tetragonal Rb2TeI6 [#128] / r2SCAN+rVV10 / unit cell volume (18 atoms) 766.6 Å³